Calculated properties

When half-Heusler TiPtGe (F-43m) (+2.4% shear deformation between [001] and [110]) is calculated with MS2, the hole effective mass (harmonic mean over directions) is 0.651 m₀. When cubic double perovskite ScPb2TaO6 is calculated with PBEsol, the hole effective mass (harmonic mean over directions) is 0.460 m₀. We ran rVV10 on C3H3N7O3 (P-1) (+1.6% biaxial strain in the (100) plane, other dimensions held) (remark: doubtful) and found that its hole effective mass (harmonic mean over directions) is 4.119 m₀. We ran MGGAC on K2 Na1 O4 P1 (I-4) (remark: doubtful) and found that its hole effective mass (harmonic mean over directions) is 8.311 m₀. We ran rSCAN on Ba3 Ge1 Te4 (P4/mmm) and found that its hole effective mass (harmonic mean over directions) is 0.481 m₀ and its median optical transition energy is 3.033 eV. We ran rev-vdW-DF2 on As2S2Se (R3m) (remark: doubtful) and found that its hole effective mass (harmonic mean over directions) is 0.554 m₀. When Pt3 Rb2 Te4 (Fmmm) is calculated with LDA, the hole effective mass (harmonic mean over directions) is 0.240 m₀. When Ca2CdO3 (P-3m1) (on the lattice of Ca2MgO3) is calculated with LDA, the hole effective mass (harmonic mean over directions) is 0.753 m₀. We ran r2SCAN+D3(BJ) on C6H2F4O2 (P21/c) (at a pressure of 1 GPa) (remark: doubtful) and found that its hole effective mass (harmonic mean over directions) is 7.045 m₀. When Cd3 Hg1 Se2 Te2 (Cmm2) is calculated with GLLB-SC, the hole effective mass (harmonic mean over directions) is 0.126 m₀. We ran mBJ on skippenite (Bi2Se2Te) (R-3m) (+2.4% uniaxial strain along [0001]) and found that its hole effective mass (harmonic mean over directions) is 0.691 m₀ and its median optical transition energy is 2.712 eV. We ran r2SCAN+D3(BJ) on C4H5N2O3P (P21/c) (at a pressure of 3 GPa) (remark: doubtful) and found that its hole effective mass (harmonic mean over directions) is 2.397 m₀. We ran r2SCAN on Al3 In1 P3 Sb1 (P3m1) and found that its hole effective mass (harmonic mean over directions) is 0.292 m₀. We ran PBEsol on Al2 Ca2 S5 (Ima2) (remark: doubtful) and found that its hole effective mass (harmonic mean over directions) is 0.649 m₀. We ran PBEsol on Mg2 Se3 Te2 Zn3 (R3m) and found that its hole effective mass (harmonic mean over directions) is 0.343 m₀, its G_VRH is 18.86 GPa, its Hill-averaged Young's modulus is 50.25 GPa, its elastic constant C11 is 80.27 GPa and its elastic constant C12 is 35.39 GPa. When gallium vanadate (P2/c) is calculated with PBEsol (remark: doubtful), the hole effective mass (harmonic mean over directions) is 1.026 m₀.